Hf₂O in No. 58
functional: derived from r2SCAN and from the RPA on formation and cohesion (on r2SCAN's orbitals)
disagreement between the RPA's formation energy and the functional's: 0.052 eV per atom